DFT results

- SnSi5 (space group P3m1, No. 156): PET-OMAD-S (machine-learned potential) lowest zone-centre optic mode frequency (negative when imaginary) 57.80 cm-1, mean coefficient of linear thermal expansion at T = 300 K 1.345 10⁻⁶/K, basal-plane linear expansion coefficient α⊥ at 300 K 1.998 10⁻⁶/K, linear thermal expansivity along c at 300 K 0.038 10⁻⁶/K, thermodynamic Grüneisen parameter γth at 300 K 0.193, Cp(300 K) 126.30 J/(mol K)
- RuPt2 (space group P-3m1): PET-OMAD-S (machine-learned potential) lowest zone-centre optic mode frequency (negative when imaginary) 81.46 cm-1, mean coefficient of linear thermal expansion at T = 300 K 8.393 10⁻⁶/K, basal-plane linear expansion coefficient α⊥ at 300 K 8.328 10⁻⁶/K, linear thermal expansivity along c at 300 K 8.523 10⁻⁶/K, thermodynamic Grüneisen parameter γth at 300 K 2.589, Cp(300 K) 73.14 J/(mol K)